Computed values

DFT-r2SCAN gives Ca2RhSbO6 (P21/c, monoclinic) a vibrational entropy (50 K) of 7 J/(mol K), a vibrational entropy (100 K) of 38 J/(mol K), a vibrational entropy (200 K) of 116 J/(mol K), a vibrational entropy (298 K) of 186 J/(mol K), a vibrational entropy (600 K) of 337 J/(mol K) and a vibrational entropy (1000 K) of 458 J/(mol K).